Crystal  Space group  Case  Theory  Result
monoclinic Li3Tl2Br5(010) surface  C2/m, #12  8.3 Å film  HSE06  theoretical electronic band gap 4.52 eV
rhombohedral BiInS2  R3m, #160  -  r2SCAN+rVV10  frequency of the highest phonon mode 251 cm⁻¹; ω_LO,max at Γ 249 cm⁻¹; average phonon frequency ⟨ω⟩ 122 cm⁻¹; Debye temperature from the first moment of the phonon density of states 235 K; ZPE 22.8 meV atom⁻¹